| formula | symmetry | case | theory | transition level above valence band (+1/0) [eV] | transition level below conduction band (+1/0) [eV] |
|---|---|---|---|---|---|
| Cu₂InAlS₄ | I4̄2m | magnesium-for-copper substitution | HSE06 | 1.73 | 0.03 |